Calculations on the (1 0 0) surface plane of Y3ScAg4 (P4/mmm) (terminated by 4 Ag over Y3Sc) with r2SCAN yield a WF of 4.10 eV.
With mBEEF, we obtain for the (1 0 1) surface plane of HfPt2 (I4/mmm) (12.7 Å thick) a WF of 4.92 eV.
With HSE12s, we obtain for the (0 0 1) surface plane of Cu2InSn (Pmmn) (14.3 Å thick) a WF of 3.85 eV.
With r2SCAN, we obtain for the (1 0 1) surface plane of hafnium monosilicide (Cmcm) a WF of 4.22 eV.
Calculations on the (1 0 0) surface plane of CuAl8 (I4/mmm) (8.4 Å thick) with r2SCAN yield a WF of 3.84 eV.
Calculations on the (0 0 1) surface plane of MoGeAs (C2/m) with r2SCAN yield a WF of 4.99 eV.
Calculations on the (1 0 0) surface plane of Sr3Cu4Zn4 (Immm) with r2SCAN yield a WF of 3.25 eV.
With r2SCAN, we obtain for the (11-20) surface plane of Sr3RuO6 (R-3) (terminated by SrO (out of SrO2) over SrO2 and 2 O) a WF of 3.89 eV.